[r2SCAN+rVV10 shifted to the HSE06 gap] Cs2Cu2HfTe4 (space group C222): theoretical offset of the absorption onset above the band gap = 0.52 eV, direct optical absorption onset E_onset at 10 μm⁻¹ = 3.11 eV, direct optical absorption coefficient α at λ = 589 nm = 0.00 per μm, ideal solar cell efficiency for a 0.5 μm thick absorber with direct absorption only = 9.4 %
[r2SCAN+rVV10 shifted to the HSE06 gap] Cs2NiVSe4 (space group C2/c): theoretical offset of the absorption onset above the band gap = 0.23 eV, direct optical absorption onset E_onset at 10 μm⁻¹ = 2.79 eV, direct optical absorption coefficient α at λ = 589 nm = 1.3 per μm, ideal solar cell efficiency for a 0.5 μm thick absorber with direct absorption only = 18.6 %
[r2SCAN+rVV10 shifted to the HSE06 gap] C10H12Ag2N2O6S8 (space group P2_1/c): theoretical offset of the absorption onset above the band gap = 0.03 eV, direct optical absorption onset E_onset at 10 μm⁻¹ = 3.00 eV, direct optical absorption coefficient α at λ = 589 nm = 0.00 per μm, ideal solar cell efficiency for a 0.5 μm thick absorber with direct absorption only = 11.3 %
[r2SCAN+rVV10 shifted to the HSE06 gap] CuP10 (space group P-1): theoretical offset of the absorption onset above the band gap = 0.34 eV, direct optical absorption onset E_onset at 10 μm⁻¹ = 2.52 eV, direct optical absorption coefficient α at λ = 589 nm = 1.6 per μm, ideal solar cell efficiency for a 0.5 μm thick absorber with direct absorption only = 20.3 %
[r2SCAN+rVV10 shifted to the HSE06 gap] Rb2TbHoTe4 (space group P2/m) (remark: 4f levels left out): theoretical offset of the absorption onset above the band gap = 0.92 eV, direct optical absorption onset E_onset at 10 μm⁻¹ = 2.92 eV, direct optical absorption coefficient α at λ = 589 nm = 0.0090 per μm, ideal solar cell efficiency for a 0.5 μm thick absorber with direct absorption only = 4.5 %
[r2SCAN shifted to the HSE06 gap] ReAlSi (space group P4/nmm): theoretical offset of the absorption onset above the band gap = 0.64 eV, direct optical absorption onset E_onset at 10 μm⁻¹ = 2.48 eV, direct optical absorption coefficient α at λ = 589 nm = 7.9 per μm, ideal solar cell efficiency for a 0.5 μm thick absorber with direct absorption only = 15.3 %
[r2SCAN+rVV10 shifted to the HSE06 gap] TlErS2 (space group R-3m) (remark: 4f levels left out): theoretical offset of the absorption onset above the band gap = 1.35 eV, direct optical absorption onset E_onset at 10 μm⁻¹ = 3.68 eV, direct optical absorption coefficient α at λ = 589 nm = 0.00 per μm, ideal solar cell efficiency for a 0.5 μm thick absorber with direct absorption only = 1.3 %
[r2SCAN+rVV10 shifted to the HSE06 gap] Li2CeBr6 (space group P-31c): theoretical offset of the absorption onset above the band gap = 0.19 eV, direct optical absorption onset E_onset at 10 μm⁻¹ = 2.91 eV, direct optical absorption coefficient α at λ = 589 nm = 0.00 per μm, ideal solar cell efficiency for a 0.5 μm thick absorber with direct absorption only = 6.9 %
[r2SCAN+rVV10 shifted to the HSE06 gap] CdAtBr (space group P21/m): theoretical offset of the absorption onset above the band gap = 0.26 eV, direct optical absorption onset E_onset at 10 μm⁻¹ = 3.58 eV, direct optical absorption coefficient α at λ = 589 nm = 0.00 per μm, ideal solar cell efficiency for a 0.5 μm thick absorber with direct absorption only = 9.4 %
[r2SCAN+rVV10 shifted to the HSE06 gap] Tl3TmBi2Te6 (space group C2/m) (remark: 4f levels left out): theoretical offset of the absorption onset above the band gap = 0.40 eV, direct optical absorption onset E_onset at 10 μm⁻¹ = 1.90 eV, direct optical absorption coefficient α at λ = 589 nm = 24 per μm, ideal solar cell efficiency for a 0.5 μm thick absorber with direct absorption only = 21.1 %
[r2SCAN+rVV10 shifted to the HSE06 gap] Cu2FeGeTe4 (space group I-42m): theoretical offset of the absorption onset above the band gap = 0.53 eV, direct optical absorption onset E_onset at 10 μm⁻¹ = 1.27 eV, direct optical absorption coefficient α at λ = 589 nm = 44 per μm, ideal solar cell efficiency for a 0.5 μm thick absorber with direct absorption only = 13.5 %
[r2SCAN+rVV10 shifted to the HSE06 gap] Ga2SnTe (space group I-42d): theoretical offset of the absorption onset above the band gap = 0.11 eV, direct optical absorption onset E_onset at 10 μm⁻¹ = 1.69 eV, direct optical absorption coefficient α at λ = 589 nm = 43 per μm, ideal solar cell efficiency for a 0.5 μm thick absorber with direct absorption only = 21.0 %
[r2SCAN+U shifted to the HSE06 gap] Cs2Mg3MoF12 (space group C2/m): theoretical offset of the absorption onset above the band gap = 1.67 eV, direct optical absorption onset E_onset at 10 μm⁻¹ = 6.23 eV, direct optical absorption coefficient α at λ = 589 nm = 0.00 per μm, ideal solar cell efficiency for a 0.5 μm thick absorber with direct absorption only = 0.2 %
[r2SCAN shifted to the HSE06 gap] Hg3O(AsO4) (space group P2_1/c): theoretical offset of the absorption onset above the band gap = 0.11 eV, direct optical absorption onset E_onset at 10 μm⁻¹ = 2.94 eV, direct optical absorption coefficient α at λ = 589 nm = 0.00 per μm, ideal solar cell efficiency for a 0.5 μm thick absorber with direct absorption only = 7.8 %
[r2SCAN shifted to the HSE06 gap] La5Tc2O12 (space group C2/m): theoretical offset of the absorption onset above the band gap = 0.07 eV, direct optical absorption onset E_onset at 10 μm⁻¹ = 0.73 eV, direct optical absorption coefficient α at λ = 589 nm = 0.75 per μm, ideal solar cell efficiency for a 0.5 μm thick absorber with direct absorption only = 7.3 %
[r2SCAN+rVV10 shifted to the HSE06 gap] Rb3AcNp2Te6 (space group C2/m): theoretical offset of the absorption onset above the band gap = 0.51 eV, direct optical absorption onset E_onset at 10 μm⁻¹ = 2.47 eV, direct optical absorption coefficient α at λ = 589 nm = 0.00 per μm, ideal solar cell efficiency for a 0.5 μm thick absorber with direct absorption only = 14.2 %